Calculated properties

* Sc3Au4Zn2 (C2/m): r2SCAN L* value 76, a* coordinate in CIELAB color space 0.00, b* (CIELAB color) 4, CIELAB chroma C* 4